Simulation summary

orthorhombic TiHf2VO8 (Pmmm) was studied in DFT-PBE (remark: another spin order may be lower), where its net magnetic moment equals 1.00 μB per formula unit.

cubic NiGeSe (P213) was studied in DFT-r2SCAN, where its net magnetic moment equals 0.00 μB per formula unit.